At the vdW-DF3-opt2 level, rock-salt potassium bromide in No. 225 shows a unit cell volume of 279.0 Å³ and a number of atoms in the cell of 8.

According to DFT-PBEsol, Zr8Pd5Pt3Sn2Ge2Si4 in No. 8 has a unit cell volume (Z = 2) of 922.9 Å³.

At the DFT (r2SCAN) level, Ta3MoAs3P in No. 8 shows a unit cell volume of 265.9 Å³ and a number of formula units Z of 2.

At the r2SCAN+D3(BJ) level, AsS2 in No. 4 shows a unit cell volume of 545.6 Å³, a number of atoms in the cell of 24 and a volume per atom of 22.73 Å³.

According to hybrid DFT (HSE06), Sr2CaInN in No. 123 has a unit cell volume (5 atoms) of 139.2 Å³.

According to DFT (LDA), Ca2AgSn in No. 225 has a unit cell volume (16 atoms) of 390.5 Å³.

At the PET-OMAD-S (machine-learned potential) level, Li6AsP in No. 187 shows a unit cell volume of 120.2 Å³, a number of formula units Z of 1 and a volume per atom of 15.03 Å³.

According to PET-OMat-S (machine-learned potential), Pb3S2Te in No. 63 has a unit cell volume (Z = 4) of 720.9 Å³ and a volume per atom of 30.04 Å³.

According to hybrid DFT (HSE06), Ti4Ta4CrMo in No. 2 has a unit cell volume (Z = 1) of 166.9 Å³ and a volume per atom of 16.69 Å³.

According to DFT (r2SCAN), HgZn3Se3Te in No. 25 has a unit cell volume of 206.0 Å³ and a number of formula units Z of 1.

According to DFT (r2SCAN), GdYGe2 in Amm2 has a unit cell volume of 184.5 Å³, a number of atoms in the cell of 8 and a volume per atom of 23.07 Å³.

According to SevenNet-l3i5 (machine-learned potential), SnHfO3 in R3m has a unit cell volume (hexagonal axes) of 221.1 Å³ and a number of formula units Z of 3.